Simulation summary

CrPd6Cu5 (Cmmm) / r2SCAN / mean Bader charge (Cr) 1.02 e / mean Bader charge (Pd) -0.36 e / mean Bader charge (Cu) 0.22 e
RbAg2TaS4 (Ama2) / r2SCAN+rVV10 / mean Bader charge (Rb) 0.87 e / mean Bader charge (Ag) 0.35 e / mean Bader charge (Ta) 1.97 e / mean Bader charge (S) -0.89 e
In3Ga9Sn2 (Immm) / r2SCAN / mean Bader charge (In) 0.30 e / mean Bader charge (Ga) -0.10 e / mean Bader charge (Sn) 0.01 e
Cs2Cr2UO9(NO3)2 (P-1) / r2SCAN / mean Bader charge (Cs) 0.94 e / mean Bader charge (Cr) 2.18 e / mean Bader charge (U) 3.07 e / mean Bader charge (N) 0.90 e / mean Bader charge (O) -0.74 e
Fe4Pd15Bi (P4/mmm) / r2SCAN / mean Bader charge (Fe) 0.85 e / mean Bader charge (Pd) -0.27 e / mean Bader charge (Bi) 0.68 e
LaMgNiAl (Cmc2_1) / r2SCAN / mean Bader charge (La) 1.10 e / mean Bader charge (Mg) 1.40 e / mean Bader charge (Ni) -2.10 e / mean Bader charge (Al) -0.39 e
Sc3RuAl2 (P4/mmm) / r2SCAN / mean Bader charge (Sc) 1.40 e / mean Bader charge (Ru) -1.88 e / mean Bader charge (Al) -1.16 e
Li4FeTeO6 (C2) / r2SCAN+U / mean Bader charge (Li) 0.91 e / mean Bader charge (Fe) 1.43 e / mean Bader charge (Te) 3.37 e / mean Bader charge (O) -1.40 e
Ca3Zn2Ge2 (C2/m) / r2SCAN / mean Bader charge (Ca) 1.36 e / mean Bader charge (Zn) -0.54 e / mean Bader charge (Ge) -1.50 e
Y5AsS4 (Immm) / r2SCAN / mean Bader charge (Y) 1.75 e / mean Bader charge (As) -1.97 e / mean Bader charge (S) -1.70 e
Th3PuO8 (R-3m) / r2SCAN+U / mean Bader charge (Th) 2.77 e / mean Bader charge (Pu) 2.52 e / mean Bader charge (O) -1.35 e
Pd3SnSb (Cm) / r2SCAN / mean Bader charge (Pd) -0.39 e / mean Bader charge (Sn) 0.76 e / mean Bader charge (Sb) 0.41 e
RbEuPO4 (Pnma) / r2SCAN / mean Bader charge (Rb) 0.85 e / mean Bader charge (Eu) 1.66 e / mean Bader charge (P) 3.84 e / mean Bader charge (O) -1.59 e
La3MnC3 (Cmcm) / r2SCAN / mean Bader charge (La) 1.47 e / mean Bader charge (Mn) 0.55 e / mean Bader charge (C) -1.66 e
ZnVMoO4 (C2/c) / r2SCAN+U / mean Bader charge (Zn) 1.34 e / mean Bader charge (V) 1.93 e / mean Bader charge (Mo) 1.92 e / mean Bader charge (O) -1.30 e
Cs3IrF7 (P4/mbm) / r2SCAN / mean Bader charge (Cs) 0.93 e / mean Bader charge (Ir) 2.14 e / mean Bader charge (F) -0.70 e
LuTc4Ge2 (Cmmm) / r2SCAN / mean Bader charge (Lu) 1.73 e / mean Bader charge (Tc) -0.06 e / mean Bader charge (Ge) -0.74 e
La2Pd4GaAl3 (P-4m2) / r2SCAN / mean Bader charge (La) 1.57 e / mean Bader charge (Pd) -1.86 e / mean Bader charge (Ga) 0.07 e / mean Bader charge (Al) 1.41 e
ScHfNi (Pnma) / r2SCAN / mean Bader charge (Sc) 1.43 e / mean Bader charge (Hf) 0.99 e / mean Bader charge (Ni) -2.42 e
Pb3MgTa2O9 (P-3m1) / r2SCAN / mean Bader charge (Pb) 1.44 e / mean Bader charge (Mg) 1.77 e / mean Bader charge (Ta) 2.99 e / mean Bader charge (O) -1.34 e
Er2Ni2Al (Immm) / r2SCAN / mean Bader charge (Er) 1.39 e / mean Bader charge (Ni) -1.61 e / mean Bader charge (Al) 0.43 e
Pd2PtZn4 (Cmmm) / r2SCAN / mean Bader charge (Pd) -0.53 e / mean Bader charge (Pt) -0.89 e / mean Bader charge (Zn) 0.49 e
HgAlSeBr (P3m1) / r2SCAN+rVV10 / mean Bader charge (Hg) 0.01 e / mean Bader charge (Al) 2.25 e / mean Bader charge (Se) -1.49 e / mean Bader charge (Br) -0.78 e
PdPtAu (P3m1) / r2SCAN / mean Bader charge (Pd) 0.09 e / mean Bader charge (Pt) -0.08 e / mean Bader charge (Au) 0.00 e